Simulation summary

Formula  Symmetry  Functional  Net moment [μB per atom]
La₃FeO₆ (lanthanum iron oxide)  Cmc2₁, #36  r2SCAN  0.50